First-principles data

Mn<sub>2</sub>Fe<sub>3</sub>Pt<sub>3</sub> (space group R-3m) by GGA-PBEsol (remark: not the ground state) → unit cell volume (hexagonal axes, 24 atoms) 323.5 Å³, volume per atom 13.48 Å³
KAg<sub>2</sub>YCl<sub>6</sub> (space group R-3) by rVV10 → unit cell volume (hexagonal axes) 872.3 Å³, number of atoms in the cell 30, volume per atom 29.08 Å³